First-principles data

With DFT (PBE), we obtain for V2Mo3C5 [P63/mmc] a calculated band gap of 0.00 eV.
With HSE06 hybrid DFT, we obtain for Cs$_2$BiCuBr$_6$ [Fm$\bar{3}$m] a calculated band gap of 1.65 eV.
Calculations on CaAl2Se4 [Cccm] with HSE06 hybrid DFT yield a calculated band gap of 3.90 eV.
With rSCAN, we obtain for TiHfCN [R3m] (+1% uniaxial strain along [11-20]) a calculated band gap of 0.00 eV.